crystal & symmetry & method & unit cell volume (32 atoms) [Å³] \\
\hline
LiPd$_7$ & Fm$\bar{3}$m & PET-OMAD-S (machine-learned potential) & 455.4 \\